DFT results

Formula & Space group & Theory & Result \\
\hline
Ta$_2$Be$_{17}$ & R$\bar{3}$m, no. 166 & r²SCAN & unit cell volume (hexagonal axes, Z = 3) 499.3 Å³ \\
ThCu2P2 & P-3m1 & MACE-MPA-0 (machine-learned potential) & unit cell volume 91.54 Å³; number of atoms in the cell 5; volume per atom 18.31 Å³ \\